formula & symmetry & case & method & surface electron affinity [eV] \\
\hline
C2H12N6O6S2Zn & Fdd2 & (100) surface, ending in H over N (out of NO), 2 H (out of H3N), CNS (out of CNSO), O (out of CNSO), O, H, HN (out of H3N), O (out of NO), H, ZnH2 and NO, from the bulk band edges & r²SCAN+rVV10 & 0.9 \\
SnCsF$_{2}$Br (010) surface & Cm, #8 & 3.6 Å film & HSE06 & 2.1 \\